DFT results

- As2Te3(201) [C2/m] on CuInSe2(110) [I-42d]: r2SCAN+rVV10 ideal work of separation (W_sep) 0.29 J/m^2, shortest distance across the interface 2.89 angstrom, interfacial dipole energy -0.70 eV
- Ta2B(001) [I4/mcm] on LaCuOS(001) [P4/nmm]: r2SCAN+rVV10 (remark: this method failed a lab check: work of separation) ideal work of separation (W_sep) 2.67 J/m^2
- I4/mmm Hf3Te2(001) on P4/nmm LaOCl(001): r2SCAN+rVV10 (remark: this method failed a lab check: work of separation) ideal work of separation (W_sep) 0.240 J/m^2
- Ta(110)/Ta2C(01−12) stack: r2SCAN+rVV10 separation work 4.22 J/m^2, work of adhesion (limited to the metal's work of cohesion) 4.22 J/m^2, wetting angle θ 61.5 °, interfacial separation 1.95 angstrom
- AgCd2GaS4(100) [Pmn21] on LiI(100) [Fm-3m]: r2SCAN+rVV10 ideal work of separation (W_sep) 0.26 J/m^2, shortest distance across the interface 2.39 angstrom, interfacial dipole energy 0.89 eV
- HfO2(010) [Pbca] on Ca2Ge(001) [Pnma]: r2SCAN+rVV10 ideal work of separation (W_sep) 1.94 J/m^2, shortest distance across the interface 2.13 angstrom, interfacial dipole energy 0.68 eV
- LiI(100) [Fm-3m] on ThNiSn(100) [F-43m]: r2SCAN+rVV10 ideal work of separation (W_sep) 0.505 J/m^2, shortest distance across the interface 2.60 angstrom, interfacial dipole energy -0.449 eV
- P21/c LaTaO4(001) on P4/nmm BiOF(001): r2SCAN+rVV10 ideal work of separation (W_sep) 0.796 J/m^2, shortest distance across the interface 2.18 angstrom, interfacial dipole energy -0.123 eV